{"compound": "tetragonal CoGa₃", "space_group": "P4₂/mnm", "method": "r²SCAN", "vibrational free energy (50 K) [meV/atom]": 30, "vibrational free energy (100 K) [meV/atom]": 26, "vibrational free energy (200 K) [meV/atom]": 5, "vibrational free energy (298 K) [meV/atom]": -26, "vibrational free energy (600 K) [meV/atom]": -165, "vibrational free energy (1000 K) [meV/atom]": -409}
{"compound": "Ba3SrPt3", "space_group": "R-3", "method": "r²SCAN", "magnetisation [T]": 0.019, "spin polarisation at Fermi level [%]": -3}